Computed values

compound & space group & case & functional & remark & result \\
\hline
orthorhombic CaIn3Pd & Pnma & - & r²SCAN & - & plasma frequency ωp 3.58 eV; rms band velocity at the Fermi level 6.08 ×10⁵ m/s; product of electrical resistivity ρ and carrier mean free path λ 25.0 ×10⁻¹⁶ Ω m²; minimum unscreened plasma frequency 2.48 eV; max. plasma freq. 4.73 eV; figure of merit ρλ along the optimal transport axis 15.1 ×10⁻¹⁶ Ω m² \\
tetragonal H4PtRb2 & P42/mnm & holes & r2SCAN with spin–orbit coupling & The holes are so heavy that they may hop rather than move in bands, which the calculation assumes & absolute Seebeck coefficient S(T = 600 K) at doping level N = 1e+18 cm⁻³ 846 uV/K; absolute Seebeck coefficient S(T = 600 K) at doping level N = 1e+19 cm⁻³ 647 uV/K; absolute Seebeck coefficient S(T = 600 K) at doping level N = 1e+20 cm⁻³ 448 uV/K; absolute Seebeck coefficient S(T = 600 K) at doping level N = 1e+21 cm⁻³ 246 uV/K \\
orthorhombic Ba8Cu3In4N5 & Immm & - & r2SCAN+rVV10 & - & product of resistivity and electron mean free path along the least favourable axis 316 ×10⁻¹⁶ Ω m² \\
trigonal CdH6MgSr & P312 & - & SCAN+rVV10 & - & CBM effective mass 0.47 m_0 \\
orthorhombic Al2O5Zr & Cmcm & - & LDA & - & formation energy -3.5 eV atom⁻¹ \\
Cr2O5 & Pmmn & - & r2SCAN+U+rVV10 & - & exfoliation energy 18.7 meV/Å^2; energy of exfoliation 52 meV/atom; ionization potential (IP) of the isolated layer 7.51 eV; electron affinity of the monolayer 5.80 eV \\
cubic CdSe4Zn3 & P-43m & (100) surface, top layer half a layer of Zn, then 2 Se & r²SCAN & - & perpendicular relaxation of the outermost zinc atoms away from the slab's central plane -1.22 Å \\
monoclinic Ge3Pt6Si & C2/m & neutral Ge on the Pt site (next to 3 Ge, 5 Pt and 2 Si), 30-atom host supercell & LDA & - & density of states N(E) averaged over approximately EF ± 0.4 eV 0.348 states/eV per atom \\
melt-quenched amorphous germanium-tellurium-selenium (16 at.% Ge, 20 at.% Te and 64 at.% Se) & - & - & r2SCAN+rVV10 & a learned potential made the glass & density (d) 4.550 g/cm³; elastic modulus (E) 14.491 GPa; average coordination number 2.353; mean bond length 2.452 Å; formation energy per atom (E_form) -0.051 eV atom⁻¹ \\
tetragonal In2N4ScY & P4mm & (001) in-plane biaxial strain of +2% & r²SCAN & without LO-TO splitting & highest Γ-point phonon frequency 645 cm-1 \\
monoclinic AsP2S3Th6 & C2/m & - & r²SCAN & - & formation energy -1.9 eV atom⁻¹ \\
hexagonal AlBe3Nb2 & P63/mmc & (20-21) surface & r²SCAN & - & surface energy 2.5 J m-2 \\
melt-quenched amorphous Al16.6Hf11.6Si7.9O63.9 & - & - & r2SCAN+rVV10 & a learned potential made the glass; this method failed its lab check; its conductivities tend to be low & Allen-Feldman thermal conductivity at 100 K 0.356 W/mK; Allen-Feldman thermal conductivity at 150 K 0.521 W/mK; Allen-Feldman thermal conductivity at 200 K 0.649 W/mK; Allen-Feldman thermal conductivity at 250 K 0.747 W/mK; Allen-Feldman thermal conductivity at 400 K 0.915 W/mK; Allen-Feldman thermal conductivity at 500 K 0.972 W/mK \\
hexagonal Co3Ru & P-6m2 & (11-20) surface, slab thickness = 6.4 Å & MACE-MPA-0 (machine-learned potential) & - & surface energy 2.6 J m-2 \\
Cu3TaS4(110) covered by Co2MnAl(110) & - & - & r2SCAN+rVV10 & this method failed a lab check: work of separation & separation work 1.65 J m-2 \\
tetragonal AgInS4Si & I-4 & - & r²SCAN & - & valence-band hole effective mass within the ab plane 1.6 m_0; hole effective mass along [001] 0.99 m_0 \\